Simulation summary

Cu(001) on C(0001) (graphite structure)
functional: r2SCAN+rVV10
vertical distance across the interface: 3.36 angstrom

HfxZr1−xSe3 (x = 0.9) (P2_1/m), randomly substituted solid solution
functional: r2SCAN+rVV10
ΔE_mix: 0.0 meV per atom
alloy interaction parameter: 0.000 eV per shared site
calculated density: 7.13 g/cm^3
(V − V_Vegard)/V_Vegard: 0.1 %

CaKCsBr4 (I4mm)
functional: HSE06
theoretical smallest valence-to-conduction band separation at the same k-point: 5.52 eV
theoretical band gap including spin-orbit coupling: 5.31 eV

Nb4Ta2C3 (P-3m1)
functional: PBEsol
lowest zone-center optical phonon frequency (negative if imaginary): 53.60 cm^-1
ρab (phonon-limited, 300 K): 27.38 μΩ cm
phonon-limited electrical resistivity ρc at 300 K: 25.40 μΩ cm
λep: 0.286
300 K electron mean free path: 11.28 nm

In5N2As3 (R3m)
functional: PET-OMat-S (machine-learned potential)
Voigt–Reuss–Hill shear modulus: 25.04 GPa
E_Hill: 66.10 GPa
stiffness matrix element C11: 91.22 GPa
stiffness matrix element C12: 42.90 GPa
stiffness matrix element C13: 40.27 GPa
stiffness matrix element C33: 125.6 GPa

beta-TeO2 (Pbca), T = 600 K
functional: r2SCAN+rVV10
median free path ℓ of the phonons that carry heat: 11 nm
κ-weighted median phonon speed: 2.0 km s⁻¹
median relaxation time of heat-carrying phonons: 5.1 ps

Y2PdSi (Amm2)
functional: r²SCAN
imaginary dielectric function ε2 (interband only) at 3 eV: 8.3
imaginary dielectric function ε2 (interband only) at 5 eV: 8.0

MgFe2O9P2 (Pnma)
functional: r2SCAN+U
effective density of states for holes at T = 300 K: 1.1e+21 per cm³
VB1–VB2 splitting in the spin channel of the VBM: 0.00 eV
energy separation between the spin-up and spin-down valence-band maxima: 0.01 eV

AlYSr2S5 (Cmc2_1)
functional: r²SCAN
Bader partial charge averaged over Sr sites: 1.56 e
Bader partial charge averaged over Y sites: 2.01 e
Bader partial charge averaged over Al sites: 2.33 e
Bader partial charge averaged over S sites: -1.49 e

Ga3Au4La2Sb (P-4m2)
functional: r²SCAN
DOS(EF): 0.43 per eV per atom

Sn7Mn2Y3 (Cmmm)
functional: r²SCAN
number of electrons in occupied 5p states per Sn atom: 2.8
normalized first moment of the occupied Sn 5p projected density of states about EF: -3.06 eV

Sr2Sn(Se4)(OH)6·6H2O (P-1)
functional: r2SCAN+rVV10
minimum O–H interatomic distance: 0.97 angstrom
minimum Sn–O interatomic distance: 2.05 angstrom
shortest Se–Se distance: 2.34 angstrom
minimum Sr–O interatomic distance: 2.56 angstrom

Ni3W3C (Fd-3m)
functional: r²SCAN
calculated density: 14.75 g/cm^3
formation energy with respect to competing phases: 74 meV per atom
atomisation energy per atom: 6.51 eV per atom
DOS at EF: 0.85 per eV per atom

TiBa2OF6 (Cc), T = 300 K
functional: r²SCAN
lattice thermal conductivity along the a axis within a single 100 nm grain: 1.3 W/(m K)
intragranular κ_lat along the b axis (grain size 100 nm): 1.0 W/(m K)
intragranular κ_lat along the c axis (grain size 100 nm): 1.8 W/(m K)

InFe2Nb(110) slab (Fm-3m), 6.4 Å thick film
functional: LDA
D(E) averaged from about 0.2 eV below to about 0.2 eV above EF: 1.107 states/eV per atom
electron spin polarization in an energy window around EF: -43.48 %
largest single-site spin moment (m_max): 2.285 μ_B

half-Heusler SnPdZr
functional: r2SCAN+SOC
remark: The undoped crystal's own electrons and holes change the coefficient by 10 μV/K or more up to 10¹⁹ per cm³ at 600 K and up to 10²⁰ at 900 K, and the second set's often at heavier doping and lower temperature too. Those values, of which some even have their sign reversed, hang on the gap, and on giving electrons and holes the same relaxation time. HSE06 gives these bands a gap of 0.63 eV
undoped Seebeck coefficient α at 300 K (scattering rate ∝ DOS): -312 μV/K
undoped Seebeck coefficient α at 600 K (scattering rate ∝ DOS): -199 μV/K
undoped Seebeck coefficient α at 900 K (scattering rate ∝ DOS): -150 μV/K

Mg2SSe (I-42d), -2% (001) biaxial strain
functional: PET-OMAD-S+D3(BJ) (machine-learned potential)
E_strained − E_unstrained: 2.324 meV per atom
average in-plane stress (σxx + σyy)/2 (tensile > 0): -0.832 GPa

largely disordered Ti3Sc gate on a-HfO2, with 4.5 interfacial O atoms per nm²
functional: r²SCAN
remark: a learned potential made the glass; this method failed its lab check
effective work function of the metal on the dielectric: 3.523 eV

In3YS6 (P2_1/m), electrons as charge carriers
functional: HSE06+SOC
absolute Seebeck coefficient S(T = 900 K) at doping level N = 1e+18 cm⁻³: -496 μV/K
absolute Seebeck coefficient S(T = 900 K) at doping level N = 1e+19 cm⁻³: -305 μV/K
absolute Seebeck coefficient S(T = 900 K) at doping level N = 1e+20 cm⁻³: -154 μV/K
absolute Seebeck coefficient S(T = 900 K) at doping level N = 1e+21 cm⁻³: -66 μV/K

Ta3Co4Ag (P3m1)
functional: PBEsol+DMFT
largest long-lived d-shell local moment in the paramagnetic state: 1.153 μ_B
largest equal-time local magnetic moment of any d shell: 1.732 μ_B
m*/m_band: 2.142

Ni(001) on Si2N2O(010) (sinoite structure)
functional: r2SCAN+rVV10
vertical distance across the interface: 1.60 angstrom

AgZn2F5 (Cmcm)
functional: r²SCAN
me*[100]: 0.44 m_0
electron effective mass along the c axis: 0.47 m_0
electron m* (∥ b): 0.51 m_0

Ag2TeSe2 (C2/m)
functional: r2SCAN+rVV10
degree of current spin polarization (negative when minority-spin dominated): 0.00 %
rms group velocity of electrons at the Fermi energy: 6.61 10⁵ m/s
smallest unscreened plasma frequency for any polarisation direction: 1.92 eV
resistivity–MFP product: 34.3 10⁻¹⁶ Ω m²
minimum ρλ over the transport axes: 25.7 10⁻¹⁶ Ω m²
resistivity scaling figure of merit ρ0 × λ (worst axis): 71.5 10⁻¹⁶ Ω m²

NpInCsCl6 (P312)
functional: r2SCAN+U
convex hull distance ΔE_hull: 131 meV per atom
calculated density: 3.20 g/cm^3

Rb2ICl (R-3m)
functional: r2SCAN+rVV10
VB1–VB2 splitting: 0.00 eV

rock-salt NbC (Fm-3m)
functional: MS2
νTO(Γ): 544 cm^-1
experiment: zone-centre TO phonon = 17 THz, or 567 cm⁻¹ (zone-centre optical mode, TO and LO not distinguished)

Rh2PtSn2 (Cmc21)
functional: r²SCAN
elastic stiffness constant C44: 6.6 GPa
elastic stiffness constant C55: 69.4 GPa
elastic stiffness constant C66: 44.1 GPa

CsErP2O7 (P21/c)
functional: r²SCAN
minimum P–O interatomic distance: 1.51 angstrom
minimum Er–O interatomic distance: 2.18 angstrom
minimum Cs–O interatomic distance: 3.08 angstrom

PaPr2Cs2Se6 (C2/m)
functional: r2SCAN+rVV10
electron band mass: 1.30 m_0

Sn2Ba8Ge (C2/m)
functional: r²SCAN
germanium site moment: -0.08 μ_B

Ta2NbB4 (Immm)
functional: r²SCAN
imaginary dielectric function ε2 (interband only) at 0.5 eV: 53
imaginary dielectric function ε2 (interband only) at 0.75 eV: 40
imaginary dielectric function ε2 (interband only) at 1 eV: 29
imaginary dielectric function ε2 (interband only) at 1.25 eV: 25
imaginary dielectric function ε2 (interband only) at 1.5 eV: 25
imaginary dielectric function ε2 (interband only) at 2 eV: 17

sapphire (Al2O3), C–La complex (CAl–LaAl)
functional: HSE06
remark: C_Al–La_Al(-5) can rearrange into a lower defect; C_Al–La_Al(-5) has rearranged away from the named sites; the host may rearrange around C_Al–La_Al(-5); C_Al–La_Al(-5) may not be converged; the host may rearrange around C_Al(-3)
pairing energy (energy cost of separating the pair) for n-type limit, EF = Ec: 3.89 eV